rock-salt ScN in Fm-3m by GGA-PBE => unit cell volume (Z = 4) 91.84 Å³, volume per atom 11.48 Å³
orthorhombic OsIr3 in Cmmm, No. 65 by PET-MAD-S 1.6 (machine-learned potential) => cell volume 113.6 Å³, number of formula units Z 2
cubic NaKS in F-43m, No. 216 by r²SCAN => volume of the unit cell 346.8 Å³, number of atoms in the cell 12
orthorhombic BaZn2As2 by r²SCAN => cell volume (Z = 4) 463.2 Å³
orthorhombic La4Ag5Au in Amm2, No. 38 by GGA-PBEsol => cell volume V 497.7 Å³, number of atoms in the cell 20, volume per atom 24.89 Å³
orthorhombic CdIn2GeN4 in Pmn2_1, No. 31 by r²SCAN+rVV10 => cell volume 227.5 Å³, number of atoms in the cell 16
tetragonal Cs2BaCl2Br2 in I4/mmm, No. 139 by mBEEF => unit cell volume (14 atoms) 659.4 Å³
orthorhombic Ca2Mg2AsSe2Cl in Imm2, No. 44 by PET-OMAD-S (machine-learned potential) => unit cell volume (Z = 2) 366.6 Å³, volume per atom 22.91 Å³
monoclinic Ba2SeS2 in C2/m, No. 12 by r²SCAN+D4 => cell volume (Z = 2) 309.8 Å³
Na2AgNbO4 in I-42m by GGA-PBEsol => unit cell volume 251.4 Å³, number of formula units Z 2
rhombohedral BaAgIn2 in R3m, No. 160 by MS0 => volume of the unit cell (hexagonal axes) 368.3 Å³, number of formula units Z 3
tolovkite (IrSbS) in P2_13, No. 198 by r²SCAN => unit cell volume (12 atoms) 224.0 Å³
cubic AuCuSb in F-43m, No. 216 by r²SCAN => unit cell volume (Z = 4) 245.3 Å³
tetragonal YPaC3 in P4/mmm, No. 123 by r²SCAN => cell volume 75.85 Å³, number of atoms in the cell 5
BaMnO4 in I41/a by r²SCAN => cell volume V 371.8 Å³, number of formula units Z 4, volume per atom 15.49 Å³
monoclinic ScPb in P2_1/m, No. 11 by GGA-PBEsol => volume of the unit cell 97.84 Å³, number of atoms in the cell 4
cubic ScAgSn in F-43m, No. 216 by GGA-PBEsol => unit-cell volume (Z = 4) 265.3 Å³
CdZn2Sb3 in P21/c by r²SCAN => volume of the conventional unit cell (Z = 4) 653.0 Å³
triclinic Y6FeBr10 in P-1, No. 2 by r²SCAN+rVV10 => unit cell volume 511.7 Å³, number of formula units Z 1
monoclinic RbGdSeS in P2/m, No. 10 by SevenNet-l3i5+D3(BJ) (machine-learned potential) => unit-cell volume 231.6 Å³, number of atoms in the cell 8
tetragonal W4Mo3 in I4mm, No. 107 by MACE-MPA-0 (machine-learned potential) => volume of the conventional unit cell 227.7 Å³, number of formula units Z 2
rhombohedral Hf2CSi in R-3m, No. 166 by LAK => unit cell volume (hexagonal axes, 12 atoms) 188.5 Å³, volume per atom 15.71 Å³
tetragonal Cu8Ge in I4/mmm, No. 139 by GGA-PBEsol => volume of the unit cell 210.6 Å³, number of atoms in the cell 18
monoclinic In2AlGaN3Sb in Pm, No. 6 by r²SCAN => conventional cell volume (8 atoms) 135.1 Å³, volume per atom 16.89 Å³
tetragonal Ba3Rh2Ge2 in I4/mmm, No. 139 by r²SCAN => unit cell volume 482.0 Å³, number of atoms in the cell 14, volume per atom 34.43 Å³
PbZrO3 in Amm2 by DFT-LDA => unit cell volume (10 atoms) 140.8 Å³, volume per atom 14.08 Å³
monoclinic LiMgLa2Au4Zn4 in C2/m, No. 12 by SevenNet-l3i5 (machine-learned potential) => unit-cell volume 497.2 Å³, number of formula units Z 2
monoclinic Ge4S7Te in Pm, No. 6 by HSE06+D3(BJ) => cell volume (12 atoms) 238.3 Å³
tetragonal La3MoAs5 in P42_12, No. 90 by r²SCAN+rVV10 => cell volume 467.3 Å³, number of atoms in the cell 18
ThGeTe in I4/mmm by r²SCAN => unit cell volume 329.2 Å³, number of atoms in the cell 12, volume per atom 27.43 Å³
monoclinic BaAu2P2 in P2_1/m, No. 11 by HSE03+SOC => conventional cell volume 210.1 Å³, number of atoms in the cell 10
cubic Li2InSb in Fm-3m, No. 225 by r²SCAN+rVV10 => cell volume V (16 atoms) 330.6 Å³